r2SCAN meta-GGA run on LaNi₂Cu₂ (I4/mmm) finished: shear modulus = 29.2 GPa, Young modulus = 80.2 GPa, Poisson coefficient = 0.37, ρ = 8.03 g/cm3, inverse volume compressibility = 104 GPa, universal anisotropy index (5G_V/GR + KV/KR − 6) = 0.41
r2SCAN meta-GGA run on MgZrNi4 (F-43m) finished: shear modulus = 78 GPa, Young modulus = 201 GPa
r2SCAN meta-GGA run on MnFeAlB2 (Amm2) finished: shear modulus = 149 GPa, Young modulus = 355 GPa, Poisson coefficient = 0.19, ρ = 5.76 g/cm3, inverse volume compressibility = 193 GPa, universal anisotropy index (5G_V/GR + KV/KR − 6) = 0.11
r2SCAN meta-GGA run on Pd₄CuAu (P4/mmm) finished: shear modulus = 45.8 GPa, Young modulus = 126 GPa, Poisson coefficient = 0.38, ρ = 12.8 g/cm3, inverse volume compressibility = 176 GPa, universal anisotropy index (5G_V/GR + KV/KR − 6) = 2.0